Simulation summary

- TlVO3 (thallium metavanadate) (#57): r2SCAN+rVV10 cell volume V (20 atoms) 322.4 Å³
- Nb2Co4Al3 (#164): LDA (remark: doubtful) cell volume V 114.4 Å³, number of formula units Z 1
- Sr4PdCuZn2 (#174): PBEsol cell volume V 763.1 Å³, number of formula units Z 3, volume per atom 31.80 Å³
- pyrochlore Y2V2O7: r2SCAN+rVV10 cell volume V (88 atoms) 991.8 Å³
- Pt3Cu4Sn (#12): PET-OMat-S (machine-learned potential) cell volume V 231.9 Å³, number of formula units Z 2, volume per atom 14.50 Å³
- BaCa4Sb3 (#162): PBE cell volume V 577.6 Å³, number of atoms in the cell 16
- Ge2SnS2Se (#8): PBEsol cell volume V (12 atoms) 259.1 Å³, volume per atom 21.59 Å³
- W2TaVC2 (#8): r2SCAN+SOC cell volume V 149.2 Å³, number of formula units Z 2
- GaBO3 (gallium borate) (#182): r2SCAN cell volume V 87.20 Å³, number of formula units Z 2
- In4NSb3 (#121): r2SCAN cell volume V 463.2 Å³, number of formula units Z 2
- Cu3Zn (P-6m2): PBEsol cell volume V 47.27 Å³, number of atoms in the cell 4
- SnZn3Te4 (#215): PBEsol cell volume V (Z = 1) 254.0 Å³